helvite (Be$_3$Mn$_4$Si$_3$O$_{12}$S) by r²SCAN+U -> bulk over shear modulus 2.55, longitudinal sound speed 7.54 km/s, transverse sound speed 3.83 km/s, mean sound speed 4.29 km/s, Debye temperature 552 K, minimum lattice thermal conductivity 1.6 W/(m K)
yavapaiite-type BaSn(PO$_4$)$_2$, chlorine incorporated on the oxygen sublattice, site 4i at 0.31 0 0.88, in the growth that favours it most by r²SCAN with HSE06 band edges -> formation energy with Fermi level in mid gap 0.89 eV
CeHfV2O6 [P1] by r²SCAN+U -> electron effective mass 14.00 electron masses
C$_{20}$H$_{16}$F$_8$I$_4$O$_4$ [P$\bar{1}$, No. 2] by r²SCAN+rVV10 -> energy above hull 384 meV/atom, cohesive energy 4.55 eV/atom, density 2.57 g/cm³, formation energy with spin-orbit coupling -0.401 eV/atom
SrRh$_2$Sn$_4$ [Pnma, No. 62] by DFT (r2SCAN) -> volume 22 Å³ per atom
Sc$_3$Ir$_2$PdSn$_3$ [P$\bar{6}$2m, No. 189] by DFT (r2SCAN) -> field gradient Vzz (Sc) 3.07 ×10²¹ V/m², field gradient's asymmetry (Sc) 0.62, quadrupole coupling size (Sc) 16.4 MHz, highest NQR line (Sc) 3.36 MHz, field gradient Vzz (Pd) 8.11 ×10²¹ V/m², field gradient's asymmetry (Pd) 0.00
K$_2$CdSnI$_6$ [R3, No. 146] by hybrid DFT (HSE06) -> volume 43 Å³ per atom
Sr$_2$NCl [Fd$\bar{3}$m, No. 227] by r²SCANh -> theoretical band gap 2.3 eV